Computed values

When monoclinic InSnF3 (Cm) is calculated with r²SCAN+rVV10, the m_h* (∥ c) is 0.49 m₀, the hole effective mass along a* is 0.60 m₀ and the hole effective mass along b is 2.6 m₀. We ran HSE on trigonal BaSrCoF6 (P-31c) and found that its computed bandgap is 5.25 eV. We ran r²SCAN+rVV10 on triclinic NbP4S10Cl5 (P-1) and found that its E_above_hull is 0.0 meV/atom, its E_coh per atom is 3.54 eV/atom and its ρ_calc is 2.39 g/cm3. We ran HSE on tetragonal FrMg4P3 (P4/mmm) and found that its computed bandgap is 2.00 eV. When In2SnSe (I-42d) (at 300 K) is calculated with r²SCAN+rVV10, the lattice thermal conductivity (k_L) is 3.9 W m-1 K-1, the isotope-pure lattice thermal conductivity (LTC) is 3.9 W m-1 K-1, the polycrystalline lattice thermal conductivity (100 nm grain size) is 2.1 W m-1 K-1, the lattice thermal diffusivity α_L is 3.2 mm²/s, the volumetric specific heat at constant volume is 1.23 MJ/(m³ K) and the heat-capacity-weighted anharmonic linewidth-to-frequency ratio in percent is 2.1. When hexagonal CsTlY2S4 (P-6m2) (at T = 300 K) is calculated with r²SCAN+rVV10, the κ-weighted median phonon group velocity for transport along the most conductive direction is 1.7 km s⁻¹ and the median lifetime of heat-carrying phonons along the direction of highest thermal conductivity is 4.8 ps. We ran r²SCAN+rVV10 on non-crystalline aluminum titanium yttrium oxide (Ti/(Al+Ti+Y) = 0.3, Y/(Al+Ti+Y) = 0.15) (remark: a learned potential made the glass) and found that its harmonic lattice specific heat C_V at 100 K is 0.219 J/g·K, its harmonic lattice specific heat C_V at 150 K is 0.366 J/g·K, its harmonic lattice specific heat C_V at 200 K is 0.490 J/g·K, its harmonic lattice specific heat C_V at 250 K is 0.587 J/g·K, its harmonic lattice specific heat C_V at 300 K is 0.663 J/g·K and its harmonic lattice specific heat C_V at 400 K is 0.763 J/g·K. When tetragonal Ba2CuMoO6 (I4/mmm) is calculated with r²SCAN+U, the nearest-neighbour Mo–O distance is 1.91 Å, the nearest-neighbour Cu–O distance is 2.00 Å and the nearest-neighbour Ba–O distance is 2.79 Å. When La2SbO (P4/nmm) is calculated with r²SCAN+rVV10, the bulk modulus is 78 GPa. When rhombohedral ordered Hf0.375Zr0.5Ti0.125N (R-3m) is calculated with HSE, the computed bandgap is 0.00 eV. When orthorhombic MoRu3 (Pmm2) is calculated with r²SCAN, the plasma energy ħω_p is 6.73 eV, the root-mean-square Fermi velocity is 5.09 ×10⁵ m/s, the figure of merit ρ_0λ is 6.08 ×10⁻¹⁶ Ω m², the min. plasma freq. is 6.15 eV, the ħω_p (max) is 7.42 eV and the resistivity–mean free path product along the best axis is 5.04 ×10⁻¹⁶ Ω m². When the (101) face of tetragonal LaAg8Al4 (I4/mmm) (top layer a half-occupied layer of Ag, then LaAg2Al2) is calculated with r²SCAN, the workfunction is 3.79 eV. We ran HSE12s on orthorhombic ordered Hf0.5Ti0.5PdW (Imm2) (remark: without LO-TO splitting) and found that its maximum zone-center phonon frequency (no LO-TO splitting) is 294 cm^-1. When hexagonal FeNi7 (P-6m2) is calculated with r²SCAN, the G is 88 GPa and the Young's modulus (Y) is 232 GPa. When Pd12Au3Sb (P4/mmm) is calculated with r²SCAN, the computed bandgap is 0.00 eV. We ran r²SCAN on monoclinic HfZr2Ni3PdAs4 (Pm) and found that its plasma energy ħω_p is 1.01 eV, its root-mean-square Fermi velocity is 2.39 ×10⁵ m/s, its figure of merit ρ_0λ is 124 ×10⁻¹⁶ Ω m², its min. plasma freq. is 0.79 eV, its ħω_p (max) is 1.15 eV and its resistivity–mean free path product along the best axis is 93.1 ×10⁻¹⁶ Ω m².